Calculated properties

When 9R-barium ruthenate is calculated with LDA (remark: the same as without the splitting, since it is a metal in LDA), the ω_max(Γ) with LO-TO splitting is 716 cm-1.